Compound & Symmetry & Method & Result \\
\hline
FrCdI3 & Pm-3m & HSE06 & unit cell volume (5 atoms) 216.7 Å³ \\
Li4GeS4 & Cmcm & PBE & unit cell volume 684.1 Å³; number of formula units Z 4 \\
CaLiSb & F$\bar{4}$3m, #216 & HSE06 & unit cell volume 296.9 Å³; number of atoms in the cell 12 \\
ZrAl$_{3}$ & P4/mmm, #123 & SCAN+rVV10 & unit cell volume 71.32 Å³; number of atoms in the cell 4 \\
calcium ferrite-type CaAl2O4 & Pnma & r2SCAN & unit cell volume (Z = 4) 263.5 Å³ \\
V2Cr2Mo & Amm2 & r²SCAN+rVV10 & unit cell volume (20 atoms) 255.7 Å³ \\
Hg3NpSe2Cl6 & C2/m & r²SCAN+rVV10 & unit cell volume (24 atoms) 681.4 Å³; volume per atom 28.39 Å³ \\
monoclinic In₂GaAlP₄ & Cm & MACE-MPA-0 (machine-learned potential) & unit cell volume 379.6 Å³; number of atoms in the cell 16 \\
SrCaLaFe3O9 & P3m1 & BEEF-vdW & unit cell volume 171.7 Å³; number of formula units Z 1 \\
ZrHf5C6 & C2/m & PW91 & unit cell volume (Z = 2) 304.2 Å³ \\
ellisite (Tl$_{3}$AsS$_{3}$) & R3m, #160 & PBEsol & unit cell volume (hexagonal axes, 21 atoms) 538.3 Å³ \\
ZnSrF$_{4}$ & I4$_{1}$/amd, #141 & r2SCAN & unit cell volume 399.1 Å³; number of formula units Z 4 \\
TlLi$_{3}$ & Fm$\bar{3}$m, #225 & r2SCAN & unit cell volume 294.2 Å³; number of formula units Z 4 \\
Sc$_{2}$SbS & Pmmn, #59 & HSEsol & unit cell volume (8 atoms) 168.8 Å³ \\
Al$_{2}$MgTe$_{3}$Se & P1, #1 & r²SCAN+rVV10 & unit cell volume (7 atoms) 213.1 Å³ \\
Al$_{4}$NbLu & F$\bar{4}$3m, #216 & r2SCAN & unit cell volume (24 atoms) 414.3 Å³ \\
Ba2AuBi & I4/mmm & r²SCAN+rVV10 & unit cell volume 572.2 Å³; number of formula units Z 4 \\
TiCrRu5Ir & Amm2 & HSE06 & unit cell volume 214.5 Å³; number of atoms in the cell 16 \\
CeRh2 & Fd-3m & r2SCAN & unit cell volume 432.0 Å³; number of atoms in the cell 24 \\
Au5Cu3 & I4mm & HSE03 & unit cell volume (16 atoms) 250.0 Å³ \\
Na2BiSbO4 & C2 & PBEsol & unit cell volume (16 atoms) 242.7 Å³ \\
NiAuAgSb & P3m1, #156 & r2SCAN & unit cell volume 73.45 Å³; number of atoms in the cell 4; volume per atom 18.36 Å³ \\
Li2Zr3Ta2C4N2 & R-3m & r2SCAN & unit cell volume (hexagonal axes, 39 atoms) 438.8 Å³; volume per atom 11.25 Å³ \\
Ga$_{2}$Cu$_{4}$TiMg & P4/mmm, #123 & r2SCAN & unit cell volume 107.9 Å³; number of formula units Z 1; volume per atom 13.49 Å³ \\
InCu$_{7}$ & Fm$\bar{3}$m, #225 & PBEsol & unit cell volume (Z = 4) 400.5 Å³ \\
InAl$_{5}$As$_{6}$ & P31m, #157 & HISS & unit cell volume 281.1 Å³; number of atoms in the cell 12 \\
NbScO$_{4}$ & P$\bar{4}$m2, #115 & PBE & unit cell volume 65.03 Å³; number of formula units Z 1 \\
GeSb$_{2}$S$_{4}$ & R$\bar{3}$m, #166 & r²SCAN+rVV10 & unit cell volume (hexagonal axes, Z = 3) 482.3 Å³ \\
MgAg$_{2}$SiTe$_{4}$ & Pmn2$_{1}$, #31 & r2SCAN & unit cell volume 500.2 Å³; number of atoms in the cell 16 \\
WTiMo2Se8 & Imm2 & rev-vdW-DF2 & unit cell volume 498.4 Å³; number of atoms in the cell 24 \\
Ta$_{4}$ZnS$_{8}$ & P6$_{3}$/mmc, #194 & r2SCAN & unit cell volume (Z = 2) 480.7 Å³ \\
HfTaOs2 & Fm-3m & r²SCAN+rVV10 & unit cell volume 260.5 Å³; number of formula units Z 4 \\